crystal; symmetry; system; theory; remark; result
Li8TaNb7O24; R3; Mn on Li's site, site 3a at 0 0 0.5; r2SCAN with HSE06 band edges; further charges may be stable; "zero-phonon line for hole capture in charge state +2 2.80 eV; d_FC (hole capture, initial charge state +2) 1.25 eV; ⟨ħω⟩ (h⁺ capture, initial q = +2) 59 meV; HR factor S, lower limit (h⁺ capture, charge state +2) 21.0; classical hole capture barrier from the configuration coordinate diagram (initial charge +2) 0.48 eV; PL band maximum ħω_max for radiative capture of a VBM hole in charge state +2 1.55 eV"
InSb2Se; C2/m; -; HSE06 with spin–orbit coupling; -; "hole effective mass along the heaviest direction 1.4 m0; hole density-of-states effective mass 0.76 m0; 300 K effective density of valence-band states N_V 1.7e+19 per cm³"
Li2YGaTe4; I-4; -; HSE06; -; computed bandgap 2.38 eV
Zn2SnO4 (zinc orthostannate); Cmmm; hole carriers; r2SCAN with spin–orbit coupling; The undoped crystal's own electrons and holes change the coefficient by 10 μV/K or more up to 10¹⁸ per cm³ at 900 K, and the second set's often at heavier doping and lower temperature too. Those values hang on the gap, and on giving electrons and holes the same relaxation time. r2SCAN usually makes a gap too narrow. HSE06 gives these bands a gap of 2.49 eV; "Seebeck coefficient (1e+18 cm⁻³ doping, 900 K) 814 uV/K; Seebeck coefficient (1e+19 cm⁻³ doping, 900 K) 638 uV/K; Seebeck coefficient (1e+20 cm⁻³ doping, 900 K) 440 uV/K; Seebeck coefficient (1e+21 cm⁻³ doping, 900 K) 241 uV/K"